wurtz-stannite CdAg2SiS4 by r2SCAN meta-GGA -> hull distance 0.0 meV/atom, crystal binding energy relative to isolated atoms 3.49 eV atom⁻¹, density 4.52 g cm⁻³
Rb8I3BrCl4 [No. 166] by r2SCAN+rVV10 -> hull distance 18 meV/atom, crystal binding energy relative to isolated atoms 3.12 eV atom⁻¹, density 3.30 g cm⁻³, formation energy per atom including spin-orbit coupling -2.007 eV atom⁻¹
SnLaTlCl6 [No. 163] by r2SCAN+rVV10 -> hull distance 105 meV/atom, crystal binding energy relative to isolated atoms 3.85 eV atom⁻¹, density 3.72 g cm⁻³, formation energy per atom including spin-orbit coupling -1.838 eV atom⁻¹
Cr3Cl5F [No. 65] by r2SCAN+U+rVV10 -> hull distance 54 meV/atom, density 3.03 g cm⁻³